Calculated properties

## LaScNb2O8 [No. 82]
HSE06 results
energy of formation: -3.17 eV/atom

## HfTiPdAu [No. 99]
r²SCAN results
energy of formation: -0.57 eV/atom